According to r²SCAN+rVV10, Pm-3m LaPb3(111) on P-3m1 BaMg2As2(0001) (remark: this method failed a lab check: work of separation) has a W_sep of 0.73 J m-2.
According to r²SCAN, Zr6CrAl2 (P-62m) (remark: metallic, and in good metals electrons carry most of the heat) has a bulk/shear modulus ratio of 1.97, a longitudinal speed of sound of 5.18 km s⁻¹, a transverse sound velocity of 2.85 km s⁻¹, a Debye sound velocity vD of 3.18 km s⁻¹, a Debye temp. of 343 K and a κ_min of 0.80 W/mK.
According to r²SCAN, ScGaO3 (C2/m) has a bulk modulus K of 161 GPa.
According to HSE, Na5InO4 (Pmmn) has a high-frequency relative permittivity of 2.71, a minimum optical phonon frequency at q = 0 of 91 cm-1 and a maximum phonon frequency ω_max at Γ (with NAC) of 584 cm-1.